Simulation summary

With HSE06, we obtain for BaSeS (Cmcm) a theoretical monolayer band gap of 2.34 eV. With HSE06, we obtain for Zn2P2S6 (zinc hexathiohypodiphosphate) (R-3) a theoretical monolayer band gap of 3.39 eV. Calculations on MoSb (P4/nmm) with r2SCAN+rVV10 yield a theoretical monolayer band gap of 0.00 eV. With HSE06, we obtain for PdSO3 (palladium(II) sulfite) (P21/m) a theoretical monolayer band gap of 2.61 eV. With r2SCAN+rVV10, we obtain for Pb2HgO2I2 (C2/m) a theoretical monolayer band gap of 2.62 eV, a theoretical monolayer direct band gap of 2.93 eV and a theoretical single-layer band gap including spin-orbit interaction of 2.21 eV. Calculations on PtVS4 (P1) with HSE06 yield a theoretical monolayer band gap of 1.50 eV. Calculations on Ba8Pt3Ag (R-3m) with r2SCAN+rVV10 yield a theoretical monolayer band gap of 0.00 eV. Calculations on SbOF3 (P-1) with HSE06 yield a theoretical monolayer band gap of 5.33 eV.